DFT results

compound	symmetry	method	remark	highest Γ-point phonon frequency [cm-1]
Hg2SiS4	I-42m, no. 121	SG4	without LO-TO splitting	519
In2BNAs2	P3m1, no. 156	PBEsol	without LO-TO splitting	961
LiAs3O8	C2/m, no. 12	PBEsol	without LO-TO splitting	979
Mg2GaSbN4	Pmn21, no. 31	r2SCAN	without LO-TO splitting	710
K2RuClBr5	I4mm, no. 107	PET-OMat-S (machine-learned potential)	without LO-TO splitting	291
Ba2BiInSe5	Cmc21	r2SCAN+rVV10	without LO-TO splitting	237
Au4In	Imma, no. 74	PET-OMat-S (machine-learned potential)	without LO-TO splitting	142
Ca2HgO3	P-3m1, no. 164	PBEsol+D3(BJ)	without LO-TO splitting	487
InAl4Sb5	I-4m2, no. 119	HSE06	without LO-TO splitting	338
CaLaMnCrO6	Pc, no. 7	r2SCAN+U	without LO-TO splitting	758
AgNaIn2Se4	I-42m	PBEsol	without LO-TO splitting	216
CdCo3O4	R3m, no. 160	PET-OMat-S (machine-learned potential)	not the ground state; without LO-TO splitting	536